First-principles data

## MgLiCuSiSTe3 [#1]
PBE0 results
unit-cell volume: 209.3 Å³
number of formula units Z: 1

## BNH5Br [#36]
r2SCAN+D3(BJ) results
cell volume V (Z = 4): 338.1 Å³

## BaSrHf2O6 [#225]
HSE06 results
unit cell volume: 570.9 Å³
number of formula units Z: 4

## SrSc2TiS6 [#15]
r2SCAN results
unit cell volume: 968.0 Å³
number of atoms in the cell: 40

## SnPbSeTe [#129]
rev-vdW-DF2 results
unit cell volume: 246.5 Å³
number of atoms in the cell: 8
volume per atom: 30.81 Å³

## Si4GeC3 [#215]
PBEsol results
unit cell volume: 101.5 Å³
number of atoms in the cell: 8

## KSbO3 [#227]
PET-OMAD-S (machine-learned potential) results
conventional cell volume: 1168 Å³
number of atoms in the cell: 80
volume per atom: 14.60 Å³

## LiY7Ir16O48 [P31m]
r2SCAN results
volume of the unit cell: 892.8 Å³
number of atoms in the cell: 72
volume per atom: 12.40 Å³